* hexagonal NbB2 [P6_3/mmc, No. 194]: GGA-PBEsol density of states within about 0.4 eV of the Fermi level 0.121 states/eV per atom, Young's modulus (Hill average) 538.9 GPa, elastic constant C11 548.5 GPa, elastic constant C13 141.3 GPa, elastic constant C33 626.5 GPa, elastic constant C44 245.0 GPa; vs experiment: NbB2 (hexagonal, P6/mmm): Young's modulus 650 GPa
* luberoite (Pt5Se4), single yttrium impurity atom: r²SCAN (remark: it replaces Pt; with a chemical potential of -0.21 eV for the replaced atom) heat of solution from its element -2.65 eV
* tetragonal Ni6GaAs [P4/mmm, No. 123]: HSE06 calculated band gap 0.00 eV
* rhombohedral SrHfO3 [R-3c, No. 167]: HSE06 volume 13.6 Å³ per atom
* tetragonal Y3Ru2Zn [P4/mmm, No. 123]: GAM volume 21.4 Å³ per atom
* rhombohedral Sr7CaAs4 [R3m, No. 160], at the lattice parameters of Sr7CaP4: GGA-PBEsol (remark: without LO-TO splitting) highest zone-center phonon 190 cm⁻¹
* tetragonal Hf3Pt4Bi4 [I-42m, No. 121]: r²SCAN mean Bader charge (Hf) 1.80 e, mean Bader charge (Pt) -1.48 e, mean Bader charge (Bi) 0.13 e
* Ia-3 In2O3(100) on Cmcm CsCuO(100): r2SCAN+rVV10 work of separation 1.14 J/m², shortest distance across 2.12 Å, interface dipole 2.22 eV
* InNbO4 [Pnc2]: r²SCAN electrons per atom (filled shells, O 2p) 4.9, band centre from the valence band top (filled shells, O 2p) -2.14 eV
* CaCeN2 [R-3m]: r²SCAN bulk over shear modulus 1.83, longitudinal sound speed 6.44 km/s, transverse sound speed 3.62 km/s, mean sound speed 4.03 km/s, Debye temperature 479 K, minimum lattice thermal conductivity 1.2 W/(m K)
* trigonal Ti3Nb2Mn6Al [P-3m1, No. 164]: r²SCAN density 6.45 g/cm³, cohesive energy 4.29 eV/atom, states at Fermi level 0.56 per eV per atom
* tetragonal La4Cu4O4SSe3 [P4mm, No. 99]: r²SCAN calculated smallest direct gap 1.868 eV
* tetragonal Rb2AuPuO6 [I4/mmm, No. 139]: r2SCAN+U nearest neighbours (Pu–O) 1.82 Å, nearest neighbours (Au–O) 1.98 Å, nearest neighbours (Rb–O) 2.95 Å
* Na2BrCl [P4/mmm]: PET-MAD-S 1.6 (machine-learned potential) volume 24.2 Å³ per atom
* cubic Ti2CuGa [Fm-3m, No. 225]: r²SCAN formation energy -0.31 eV per atom
* SrGa2S4 [Cccm]: HSE06 calculated least direct gap 3.94 eV, calculated band gap with spin-orbit coupling 3.86 eV; vs experiment: SrGa2S4 (orthorhombic, Fddd): band gap 4.4 eV
* tetragonal CaCuBi2 [P4/nmm, No. 129]: r2SCAN+rVV10 quadrupole coupling size (Cu) 1.61 MHz, highest NQR line (Cu) 0.805 MHz
* Hf3Pd4Bi2Sb2 [I-42m]: r²SCAN highest polar longitudinal frequency 197 cm-1
* La2W3O12 [C2/c], electrons: HSE06 + spin-orbit coupling highest power factor over relaxation time (300 K) 4.7 ×10¹⁰ W/(m K² s), highest power factor over relaxation time (600 K) 7.6 ×10¹⁰ W/(m K² s), highest power factor over relaxation time (900 K) 8.2 ×10¹⁰ W/(m K² s)
* rhombohedral Ba2MgC6O6N6 [R-3, No. 148]: the RPA on formation and cohesion (on r2SCAN's orbitals) formation energy by the RPA -1.27 eV per atom, cohesive energy by the RPA 5.60 eV per atom
* montroydite (HgO) [Pnma], -2% biaxial strain in the (001) plane: r2SCAN+D3(BJ) energy relative to the unstrained cell 3.498 meV/atom, mean in-plane stress, positive in tension -1.724 GPa
* monoclinic Sr6Te5 [C2/m, No. 12]: r2SCAN+rVV10 electrons per atom (filled shells, Te 5s) 1.8, band centre from the valence band top (filled shells, Te 5s) -11.59 eV, electrons per atom (filled shells, Te 5p) 5.4, band centre from the valence band top (filled shells, Te 5p) -3.18 eV
* rock-salt SrO [Fm-3m, No. 225], V(Sr): HSE06 transition level above valence band (-1/-2) 0.88 eV, transition level below conduction band (-1/-2) 3.92 eV
* monoclinic SrReO4F [C2/m, No. 12]: r²SCAN hole mass (at 4° from c) 34 m_e